Compound	Symmetry	System	Functional	Remark	Result
MgTi2O2(PO4)2	P21/c, No. 14	Li_Mg defect, growth conditions giving the lowest defect formation energy	r2SCAN with HSE06 band edges	further charges may be stable	ΔEf(q = 0) with the Fermi energy at the VBM 1.90 eV; ΔEf(q = -1) with the Fermi energy at the VBM 3.13 eV
W7Mo	Im-3m, No. 229	300 K	r²SCAN	metallic, and in good metals electrons carry most of the heat; the lattice part leaves out scattering by electrons, so may be too high	carrier thermal conductivity at 300 K according to the Wiedemann–Franz law 140 W/(m·K); κph 65 W/(m·K); lattice thermal conductivity without isotope scattering 79 W/(m·K); κ_lat (grain size 100 nm) 29 W/(m·K); phonon thermal diffusivity 26 mm²/s; ρc_v 2.46 MJ/(m³ K); anharmonic phonon line width in % of frequency (heat-capacity-weighted average) 0.089
InAsSe	Pnma, No. 62	-	r2SCAN+rVV10	-	lattice thermal conductivity along the a axis at 300 K from the Boltzmann transport equation with r2SCAN 4.18 W/(m·K); lattice thermal conductivity along the b axis at 300 K (BTE, r2SCAN) 10.78 W/(m·K); phonon thermal conductivity along the c axis at 300 K from r2SCAN Boltzmann transport calculations 0.92 W/(m·K); phonon mean free path at which the normalized cumulative κL reaches 0.5 (BTE with r2SCAN, T = 300 K) 47.7 nm; isotropic average of the lattice thermal conductivity tensor at 300 K without isotopic disorder (phonon Boltzmann equation, r2SCAN meta-GGA) 5.33 W/(m·K); r2SCAN BTE 4ph share of heat-carrying phonon scattering at T = 300 K 10.4 %
Cr3SnN	P-4m2, No. 115	(110) slab, top layer half a layer of Cr, then CrSnN	r²SCAN	-	local magnetic moment of the topmost Cr atoms 3.00 Bohr magnetons
type-I clathrate K4Si23	-	-	r2SCAN+rVV10	-	formation energy 0.0 eV per atom
Ru5Si3	Pbam, No. 55	-	r²SCAN	-	highest phonon energy ħω_max 53 meV
Mg2VN3	Cmc21, No. 36	v_V defect	HSE	further charges may be stable	(−/3−) CTL above the VBM 2.87 eV; (−/3−) CTL below the CBM 0.19 eV
C9H3BrOS2	P-1, No. 2	-	r2SCAN+rVV10	-	average Bader volume per C atom 10.3 Å^3; average Bader volume per H atom 6.0 Å^3; average Bader volume per O atom 18.5 Å^3; average Bader volume per S atom 25.3 Å^3; average Bader volume per Br atom 34.4 Å^3
KNa2P3O9	P-1, No. 2	V_O defect, 2i site at (0.26, 0.58, 0.87), under the growth conditions most favorable for the defect	r2SCAN with HSE06 band edges	further charges may be stable; From another starting structure this defect rearranged the whole cell, so a lower form exists, its energies are upper limits, and its levels may be wrong	ΔEf(q = +2) with the Fermi energy at the VBM -2.67 eV; ΔEf(q = +1) with the Fermi energy at the VBM -1.04 eV; ΔEf(q = 0) with the Fermi energy at the VBM 0.93 eV
PrAlH6	R-3m, No. 166	-	r²SCAN	-	EFG tensor eigenvalue Vzz for Al -1.78 ×10²¹ V/m²; Al-site field-gradient asymmetry parameter 0.00; size of the Al NMR quadrupolar coupling CQ 6.30 MHz; highest Al NQR frequency 1.89 MHz; EFG tensor eigenvalue Vzz for H 0.70 ×10²¹ V/m²; H-site field-gradient asymmetry parameter 0.67
SrLaMgSbO6	P21, No. 4	-	r²SCAN	-	mean atomic volume 13 Å3/atom
t-Fe3B	I-4, No. 82	600 K	r²SCAN	metallic, and in good metals electrons carry most of the heat; the lattice part leaves out scattering by electrons, so may be too high	κL along a in a single 100 nm grain 3.6 W/(m·K); κL along b in a single 100 nm grain 3.6 W/(m·K); c-axis κph within one 100 nm crystallite 4.4 W/(m·K)